Hg6CdSeTeS5 in No. 8; PBEsol; unit cell volume (28 atoms) 752.8 Å³; volume per atom 26.88 Å³
MnSr2Li2N4 in No. 15; r2SCAN; unit cell volume (Z = 4) 468.4 Å³
Rh3Si in No. 51; r2SCAN; unit cell volume (Z = 4) 214.7 Å³
CdMgSSe in No. 186; AM05; unit cell volume (8 atoms) 204.9 Å³
SnIn2O2 in No. 156; r2SCAN+rVV10; unit cell volume (5 atoms) 90.80 Å³
MnZn2O3 in No. 8; r2SCAN+U; unit cell volume 295.4 Å³; number of formula units Z 4
Ag2CaSiO4 in I-42m; PBEsol; unit cell volume (16 atoms) 211.3 Å³; volume per atom 13.21 Å³
marcasite-type ruthenium diarsenide; RPBE; unit cell volume (Z = 2) 104.8 Å³; volume per atom 17.46 Å³
wurtzite boron nitride; PBEsol; unit cell volume (4 atoms) 23.53 Å³
AgYNa2Br6 in No. 146; HSE06; unit cell volume (hexagonal axes) 975.4 Å³; number of atoms in the cell 30; volume per atom 32.51 Å³
BiSF in No. 62; PET-MAD-S 1.6+D3(BJ) (machine-learned potential); unit cell volume (12 atoms) 224.6 Å³
Ca2FeWO6 in Fm-3m; AM05 (remark: doubtful: the cells may be in different spin or electronic states, so their differences needn't come from the stated change); unit cell volume 455.6 Å³; number of atoms in the cell 40; volume per atom 11.39 Å³